formula & symmetry & system & theory & result \\
\hline
TbMn4Al8 & I4/mmm & - & r²SCAN & second-largest principal plasma energy ħω_p as a fraction of the largest 0.76; flat-surface solar absorptance 41 %; visible light transmittance of a film 200 nm thick 0.00 %; plasmonic figure of merit −ε′/ε″ at 555 nm 0.03; reflectance at 555 nm 55 %; reflectance contrast between polarisations at 555 nm 1 points \\
orthorhombic LaBO$_3$ & No. 62 & (101)-oriented surface, 2 O termination above La & r²SCAN & outward relaxation of surface O atoms relative to the slab center -0.11 angstrom \\